tetragonal BaAgCuSiTe₄ (space group I-4), temperature: 600, bands: hse06, carriers: holes, doping: 19; AMSET without the carriers' screening of phonons (r²SCAN's bands fitted to HSE06's, with spin-orbit coupling); AMSET-calculated hole mobility μh at 600 K: 16 cm²/(V s); AMSET hole mobility along the second-best axis at 600 K: 18 cm²/(V s); polar optical phonon (POP) fraction of intrinsic hole scattering at 600 K: 95 %; polar optical phonon scattering rate of holes in the pure crystal at 600 K: 140.0 per ps; hole drift mobility μ computed using AMSET at a carrier density of 10¹⁹ cm⁻³ and 600 K: 15 cm²/(V s); AMSET electrical conductivity at 600 K for a hole concentration of 10¹⁹ cm⁻³: 24 S/cm
chalcopyrite AgAlTe₂, temperature: 600, bands: hse06, carriers: holes, doping: 19; AMSET without the carriers' screening of phonons (r²SCAN's bands fitted to HSE06's, with spin-orbit coupling); AMSET-calculated hole mobility μh at 600 K: 39 cm²/(V s); AMSET hole mobility along the second-best axis at 600 K: 36 cm²/(V s); polar optical phonon (POP) fraction of intrinsic hole scattering at 600 K: 93 %; polar optical phonon scattering rate of holes in the pure crystal at 600 K: 72.4 per ps; hole drift mobility μ computed using AMSET at a carrier density of 10¹⁹ cm⁻³ and 600 K: 28 cm²/(V s); AMSET electrical conductivity at 600 K for a hole concentration of 10¹⁹ cm⁻³: 45 S/cm